Computed values

1. tetragonal Al5Fe4W (P4/mmm): DFT-r2SCAN electronic DOS at the Fermi energy 0.38 per eV per atom
2. tetragonal Pd4S (P-421c): DFT-r2SCAN electronic DOS at the Fermi energy 0.49 per eV per atom
3. rhombohedral La3Ni7Zn2 (R-3m): DFT-r2SCAN electronic DOS at the Fermi energy 0.58 per eV per atom
4. Pt2MnGa (P4/mmm): DFT-r2SCAN electronic DOS at the Fermi energy 0.20 per eV per atom
5. monoclinic PdSc2Zn6 (C2/m): DFT-r2SCAN electronic DOS at the Fermi energy 0.44 per eV per atom
6. SrNiPtAl5 (Imm2): DFT-r2SCAN electronic DOS at the Fermi energy 0.29 per eV per atom
7. monoclinic MgSe4Ti2 (C2/m): DFT-r2SCAN electronic DOS at the Fermi energy 0.24 per eV per atom
8. tetragonal HfNbSn4 (I4/mcm): DFT-r2SCAN electronic DOS at the Fermi energy 0.59 per eV per atom
9. WMoRh6 (P-6m2): DFT-r2SCAN electronic DOS at the Fermi energy 0.81 per eV per atom
10. tetragonal Ir9VW2 (P4/mmm): DFT-r2SCAN electronic DOS at the Fermi energy 0.55 per eV per atom
11. orthorhombic GaIn3IrSr (Pmma): DFT-r2SCAN electronic DOS at the Fermi energy 0.29 per eV per atom
12. Ti2MnPt (P4/mmm): DFT-r2SCAN electronic DOS at the Fermi energy 0.60 per eV per atom